{"compound": "tetragonal Bi₂Cu₂O₂TeS", "space_group": "P4mm", "method": "r²SCAN", "formation energy per atom [eV atom⁻¹]": -0.68}
{"compound": "MnP-type palladium monosilicide", "method": "HSE06", "formation energy per atom [eV atom⁻¹]": -0.65, "observed": "formation enthalpy = -54 kJ/mol"}
{"compound": "orthorhombic Hf₆PdC₄", "space_group": "Cmcm", "method": "r²SCAN", "formation energy per atom [eV atom⁻¹]": -0.96}
{"compound": "monoclinic IrFe₂Co₂Ni", "space_group": "P2", "system": "1 + 1 superlattice", "method": "PBEsol", "formation energy per atom [eV atom⁻¹]": 0.02}
{"compound": "orthorhombic ordered PtGe₀.₅Si₀.₅", "space_group": "Pmc2₁", "method": "HSE06", "remark": "doubtful: it includes the strain energy of another functional's geometry", "formation energy per atom [eV atom⁻¹]": -0.69}
{"compound": "tetragonal VMn₅Ga₂", "space_group": "I4/mmm", "method": "r²SCAN", "formation energy per atom [eV atom⁻¹]": -0.19}
{"compound": "monoclinic Mg₃Sn₂Se₂Te₃", "space_group": "C2/m", "method": "r²SCAN", "remark": "doubtful: it includes the strain energy of another functional's geometry", "formation energy per atom [eV atom⁻¹]": -0.78}
{"compound": "monoclinic Au₃Cu₂", "space_group": "C2/m", "method": "vdW-DF-cx", "remark": "doubtful: it includes the strain energy of another functional's geometry", "formation energy per atom [eV atom⁻¹]": -0.03}
{"compound": "monoclinic Ag₂TiV₂Te₆", "space_group": "C2/m", "method": "r2SCAN+rVV10", "formation energy per atom [eV atom⁻¹]": -0.42}
{"compound": "V₀.₇₅Nb₁.₂₅O₅", "space_group": "C2/c", "system": "substitutionally disordered alloy", "method": "r²SCAN", "formation energy per atom [eV atom⁻¹]": -2.70}
{"compound": "tetragonal ScTa₄C₄", "space_group": "I4/m", "method": "r²SCAN", "formation energy per atom [eV atom⁻¹]": -0.79}
{"compound": "Ba2Cd2Au4ZnCu", "space_group": "C222", "method": "OFR2", "remark": "doubtful: it includes the strain energy of another functional's geometry", "formation energy per atom [eV atom⁻¹]": -0.44}
{"compound": "rhombohedral RbZn₂In₂F₇", "space_group": "R32", "method": "r²SCAN", "formation energy per atom [eV atom⁻¹]": -2.35}
{"compound": "orthorhombic CaAg₆Au₆", "space_group": "Immm", "method": "r²SCAN", "formation energy per atom [eV atom⁻¹]": -0.19}
{"compound": "Eu3Sb4S9", "space_group": "Pnma", "method": "r2SCAN0", "formation energy per atom [eV atom⁻¹]": -1.14}
{"compound": "orthorhombic Ag₂Bi₂SeSF₄", "space_group": "Amm2", "method": "LDA", "remark": "doubtful: it relaxed to a cell whose proportions differ from the given one's by over 8%", "formation energy per atom [eV atom⁻¹]": -1.30}